r²SCAN+rVV10 predicts that hexagonal AuNaTe [No. 194] has a sunlight absorbed by an opaque piece of 70 %, a daylight through a 10 nm film of 59 %, a width of hyperbolic range of 0.00 eV and a mean interband ε2 from 800 to 2500 nm of 8.3.

r2SCAN predicts that orthorhombic SnInAu3 [No. 59] has a plasma frequency of 6.31 eV, a rms Fermi velocity of 9.25 ×10⁵ m/s, a resistivity times mean free path of 12.2 ×10⁻¹⁶ Ω m², a lowest plasma frequency of 5.95 eV, a highest plasma frequency of 6.64 eV and a resistivity times mean free path along best axis of 11.2 ×10⁻¹⁶ Ω m².

r²SCAN+rVV10 predicts that orthorhombic Sn2MnTe3 [No. 62] has a field gradient Vzz (Mn) of -1.79 ×10²¹ V/m², a field gradient's asymmetry (Mn) of 0.79, a quadrupole coupling size (Mn) of 14.3 MHz and a highest NQR line (Mn) of 3.91 MHz.

PBEsol predicts that tetragonal HgPdCs2Br6 [No. 139] (-1% uniaxial strain parallel to [100]) has an energy relative to the unstrained cell of 0.166 meV/atom and a uniaxial stress, positive in tension of -0.162 GPa.

HSE06 predicts that the (010) surface of BaScAuSe3 [P21/m] (10.2 Å film) has a surface ionization energy of 5.41 eV.

r²SCAN+rVV10 with HSE06 band edges predicts that Ibam SiSe2(100) on Pmn21 Cu2ZnSiS4(110) has a valence offset (film less substrate) of -0.90 eV and a conduction offset (film less substrate) of -0.94 eV.

r²SCAN+rVV10 predicts that the (010) face of monoclinic SnHgAg2Se2S2 [No. 7] has a surface ionization energy of 5.47 eV.

r2SCAN gives hexagonal Zr4AsN2S [No. 187] a resistivity at 300 K of 38.5 μΩ cm.

r²SCAN+rVV10 gives triclinic C18H30O2 [No. 2] an elastic constant (C11) of 15.9 GPa, an elastic constant (C12) of 11.2 GPa, an elastic constant (C13) of 5.7 GPa, an elastic constant (C22) of 19.6 GPa, an elastic constant (C23) of 5.5 GPa and an elastic constant (C33) of 26.9 GPa.

BEEF-vdW predicts that a hydrogen interstitial (H_i) in cubic Ir2MgSi [No. 225] has a binding energy of one added H atom of -1.14 eV, a volume that one added H atom takes up of 6.7 Å³ and a change of the cell's net moment with one H atom added of 0.00 μB.

HISS+SOC gives triclinic Al2CdSeTe3 [No. 1] (fixed ZnAl2SeTe3 cell) a computed band gap of 2.71 eV.

r2SCAN gives cubic Cu3Ba4O6Se [No. 229] a plasma frequency of 2.29 eV, a rms Fermi velocity of 4.77 ×10⁵ m/s and a resistivity times mean free path of 45.5 ×10⁻¹⁶ Ω m².